When CsLaCdTe3 (Cmcm, No. 63) is calculated with r2SCAN+rVV10, the Cs a-axis RMS displacement at 298 K is 0.149 Å, the root mean square displacement (RMSD) of Cs along the crystallographic b axis at 298 K is 0.148 Å, the rms displacement of Cs along c at 298 K is 0.206 Å, the La a-axis RMS displacement at 298 K is 0.102 Å, the root mean square displacement (RMSD) of La along the crystallographic b axis at 298 K is 0.148 Å and the rms displacement of La along c at 298 K is 0.108 Å. We ran r2SCAN+U on Mg3NiO4 (Cmmm, No. 65) and found that its O a-axis RMS displacement at 298 K is 0.063 Å, its root mean square displacement (RMSD) of O along the crystallographic b axis at 298 K is 0.063 Å and its rms displacement of O along c at 298 K is 0.063 Å.